DFT results

[r2SCAN meta-GGA] aluminum(III) oxide (space group R-3, no. 148): E_above_hull = 79 meV atom⁻¹, energy of cohesion = 6.37 eV per atom, crystallographic density Dx = 3.79 g/cc [experimental value: Al2O3 (phase not stated): cohesive energy 3076 kJ/mol (298 K, enthalpy of atomisation at 298.15 K), density 3.97 g/cm³ (298 K, fiber)]
[r2SCAN meta-GGA] Mg2ZrPd9 (space group P4/mmm, no. 123): D(EF) = 0.82 per eV per atom